First-principles data

BiPt2Se3 (P-3m1); r2SCAN+rVV10; volume: 22.0 Å³/atom